Q: What does HSE06+SOC give for valence-band holes in La2YScO6 [P21/c]?
A: The thermopower at room temperature for a doping level of 1e+18 cm⁻³ is 720 μV K⁻¹, the thermopower at room temperature for a doping level of 1e+19 cm⁻³ is 522 μV K⁻¹, the thermopower at room temperature for a doping level of 1e+20 cm⁻³ is 326 μV K⁻¹ and the thermopower at room temperature for a doping level of 1e+21 cm⁻³ is 151 μV K⁻¹.

Task: estimate the r²SCAN+U result for MnPaPu2O8 [Cmm2].
Answer: J_s 0.80 T

Q: What does r²SCAN give for Sr2IrTaO6 [C2/m]?
A: The Ir 5d orbital occupancy per atom is 7.0, the occupied Ir 5d band center relative to the valence band maximum is -2.83 eV, the Ta 5d orbital occupancy per atom is 2.5, the occupied Ta 5d band center relative to the valence band maximum is -5.76 eV, the O 2p orbital occupancy per atom is 5.1 and the occupied O 2p band center relative to the valence band maximum is -4.57 eV.

Q: What does r²SCAN+rVV10 give for a film of tetragonal FeF2 (101) on orthorhombic Si2N2O (100)?
A: The shortest interatomic distance across the interface is 1.64 Å.